Simulation summary

At the hybrid DFT (HSE06) level, AsTeCl (P3m1, #156) shows a theoretical band gap of 1.66 eV.

According to rVV10, a nanosheet of VSnPt2Se8 (C2/m, #12) (2-layer slab) has a cleavage energy of 0.50 J/m2.

At the DFT (r2SCAN) level, inverse perovskite Er3InN shows a states at the Fermi level of 0.36 per eV per atom.

At the DFT (r2SCAN) level, MgCd2F6 (P42/mnm, #136) shows a theoretical band gap of 4.51 eV.

According to r2SCAN+rVV10, TaNb2Te6 (C2/m, #12) has a bulk modulus of 42 GPa.

According to DFT (r2SCAN), RhPt3Sb8 (R-3, #148) has a resistivity times mean free path along worst axis of 32.2 ×10⁻¹⁶ Ω m².

According to r2SCAN+U+rVV10, Mn5SnO12 (C2/m, #12) (T = 600 K) has a median speed (heat carriers along the worst direction) of 1.5 km/s and a median lifetime (heat carriers along the worst direction) of 18 ps.

According to DFT (r2SCAN), ordered YPt2In0.5Al1.5 (P-4m2, #115) has a mean Bader basin volume (Y) of 15.6 Å³, a mean Bader basin volume (Pt) of 29.3 Å³, a mean Bader basin volume (In) of 18.6 Å³ and a mean Bader basin volume (Al) of 7.4 Å³.